DFT results

* Cu6Sn2BiSb [P-6m2]: r2SCAN unit-cell volume 182.7 Å³, number of atoms in the cell 10, volume per atom 18.27 Å³
* trigonal In₃Ga₅Sb₈ (indium gallium antimonide) [P3m1]: r2SCAN+D3(BJ) cell volume 491.4 Å³, number of formula units Z 1, volume per atom 30.71 Å³
* TlCu3SeS [C2/m]: PBEsol unit-cell volume (Z = 4) 433.8 Å³
* rhombohedral Ti₂Pt₃Zn₂ intermetallic [R3̄m]: optPBE-vdW conventional cell volume (hexagonal axes, 21 atoms) 350.4 Å³
* GaAl5PAs5 [P3m1]: GFN1-xTB (tight binding) unit cell volume 263.0 Å³, number of atoms in the cell 12, volume per atom 21.91 Å³
* rhombohedral InAlO₃ (indium aluminum oxide) [R3c]: AM05 unit cell volume (hexagonal axes) 307.9 Å³, number of formula units Z 6
* Sc2In2AlN5 [I4mm]: PBE unit cell volume (20 atoms) 233.4 Å³, volume per atom 11.67 Å³
* rhombohedral Sc₃N₂ (scandium nitride) [R3̄m]: HSE06 cell volume V (hexagonal axes) 212.5 Å³, number of atoms in the cell 15
* hcp Tc: PBEsol unit cell volume 27.95 Å³, number of atoms in the cell 2, volume per atom 13.97 Å³
* Na2H3 [R-3c]: PET-MAD-S 1.6 (machine-learned potential) unit-cell volume (hexagonal axes, 30 atoms) 390.3 Å³
* hexagonal ScZrNi₄Al₂ intermetallic [P6̄m2]: HSE06 unit cell volume (Z = 1) 115.2 Å³
* triclinic CuAg₃Nb₄O₁₂ (copper silver niobium oxide) [P1]: SevenNet-0 (machine-learned potential) unit cell volume (Z = 1) 249.5 Å³, volume per atom 12.47 Å³
* tetragonal K₂AlTlTe₄ (potassium aluminum thallium telluride) [I4̄2m]: r2SCAN volume of the unit cell (Z = 2) 550.9 Å³
* tetragonal YSbTe₄ [P4mm]: r2SCAN+D4 unit cell volume (6 atoms) 181.9 Å³, volume per atom 30.31 Å³
* monoclinic Ag₃C₃N₃Te₂S [Cm]: LDA conventional cell volume (24 atoms) 598.7 Å³
* Rb4Au6S5 [P31m]: PET-OMat-S (machine-learned potential) volume of the unit cell (15 atoms) 494.7 Å³
* tetragonal ZrCoPt₂ intermetallic [I4/mmm]: SevenNet-l3i5 (machine-learned potential) cell volume V 126.6 Å³, number of atoms in the cell 8
* fcc Cd: r2SCAN unit cell volume 86.31 Å³, number of atoms in the cell 4
* rhombohedral Sc₂Cu₇ intermetallic [R3̄m]: r2SCAN conventional cell volume (hexagonal axes) 755.5 Å³, number of atoms in the cell 54
* Fe3Co4Ni5 [Pmm2]: PBEsol unit-cell volume (12 atoms) 126.8 Å³
* Hg2AlSbCl4 [Pbcn]: r2SCAN+rVV10 unit cell volume 1850 Å³, number of formula units Z 8
* monoclinic HfSi₂N₄ [Pm]: PBEsol unit cell volume (Z = 2) 168.7 Å³
* hcp Ir: r2SCAN conventional cell volume 28.72 Å³, number of atoms in the cell 2, volume per atom 14.36 Å³
* tetragonal PbBiInTe₄ (lead bismuth indium telluride) [I4̄m2]: MACE-MPA-0 (machine-learned potential) unit cell volume 506.8 Å³, number of formula units Z 2
* tetragonal BaAl₂ intermetallic [P4/nmm]: PBE unit cell volume (6 atoms) 178.8 Å³, volume per atom 29.81 Å³
* tetragonal K₂Li₂SSe [P4mm]: PET-OMAD-S (machine-learned potential) cell volume 134.1 Å³, number of formula units Z 1
* monoclinic KHgICl₂ [P2₁/m]: r2SCAN+rVV10 cell volume V (Z = 2) 342.4 Å³
* cubic Al₄AsP₃ [P4̄3m]: GFN1-xTB (tight binding) unit-cell volume 171.4 Å³, number of formula units Z 1
* monoclinic Y₂ZrZn₃ intermetallic [C2/m]: MACE-MPA-0 (machine-learned potential) unit cell volume (Z = 2) 254.3 Å³
* rock-salt ThAs: r2SCAN unit cell volume 217.3 Å³, number of atoms in the cell 8
* WCo2 [Fd-3m]: r2SCAN conventional cell volume (24 atoms) 294.6 Å³, volume per atom 12.28 Å³
* tetragonal Li₂BaZrO₄ (lithium barium zirconium oxide) [I4̄2m]: MACE-MPA-0 (machine-learned potential) unit cell volume 234.6 Å³, number of atoms in the cell 16